{"compound": "Ag2ZnSnS4", "space_group": "I-42m", "method": "r2SCAN shifted to the HSE06 gap", "calculated onset above band gap [eV]": 0.02, "onset of direct absorption at 10 per μm [eV]": 2.54, "direct absorption at 589 nm [per μm]": 5.5, "efficiency of an ideal solar cell 0.5 μm thick by direct absorption [%]": 31.9}
{"compound": "SnMo7(P2O7)8", "space_group": "P-1", "method": "r2SCAN+U", "net magnetic moment [μB per atom]": 0.17}
{"compound": "Nb2C (diniobium carbide)", "space_group": "Pnnm", "method": "r2SCAN", "plasma frequency [eV]": 3.84, "rms Fermi velocity [×10⁵ m/s]": 4.49, "resistivity times mean free path [×10⁻¹⁶ Ω m²]": 15.7, "lowest plasma frequency [eV]": 3.71, "highest plasma frequency [eV]": 3.93, "resistivity times mean free path along best axis [×10⁻¹⁶ Ω m²]": 14.6}
{"compound": "Ca8P2N3", "space_group": "C2/m", "method": "r2SCAN", "elastic constant (C46) [GPa]": -0.5}
{"compound": "Cs2NbSeCl5", "space_group": "I4mm", "system": "(100)-oriented surface, film 10.9 angstroms in thickness", "method": "LDA", "surface electron affinity [eV]": 4.82}
{"compound": "molybdenum trioxide-II", "space_group": "P2_1/m", "system": "O vacancy (VO), 2e (0.6, 0.25, 0.18)", "method": "DD-RSH-CAM", "remark": "further charges may be stable", "zero phonon line (hole capture at charge +1) [eV]": 2.74, "relaxation energy (hole capture at charge +1) [eV]": 0.74, "mean phonon energy (hole capture at charge +1) [meV]": 98, "lower bound on the Huang Rhys factor (hole capture at charge +1)": 7.6, "classical barrier to nonradiative capture (hole capture at charge +1) [eV]": 1.34, "emission peak if radiative (hole capture at charge +1) [eV]": 2.00}
{"compound": "Cr2Se3", "space_group": "P-31c", "system": "(2-1-12) surface", "method": "r2SCAN", "surface energy [J/m²]": 0.67}
{"compound": "CsFe(SO4)2", "space_group": "P-3", "system": "at a temperature of 300 K", "method": "r2SCAN+U", "lattice thermal conductivity (a) [W/(m K)]": 2.0, "lattice thermal conductivity (b) [W/(m K)]": 2.0, "lattice thermal conductivity (c) [W/(m K)]": 0.75}
{"compound": "NaBS2 (sodium metathioborate)", "space_group": "R-3c", "method": "r2SCAN", "electronic permittivity": 3.86, "ionic permittivity": 4.91, "refractive index": 1.96, "birefringence": 0.357, "reflectance below the gap": 0.106, "electronic polarisability [Å³ per formula unit]": 9.53}
{"compound": "CsRb3Au2Bi2 intermetallic", "space_group": "Pm", "method": "r2SCAN+D3(BJ)-ATM", "remark": "doubtful", "mean electronic relative permittivity": 7.266, "long-wavelength refractive index (mean over directions)": 2.696}
{"compound": "lithium uranium nitride Li3UN3", "space_group": "Pm-3m", "method": "r2SCAN", "mean electron effective mass [electron masses]": 0.70}
{"compound": "lithium gadolinium telluride LiGdTe2", "space_group": "R-3m", "method": "HSE06", "calculated band gap [eV]": 1.29}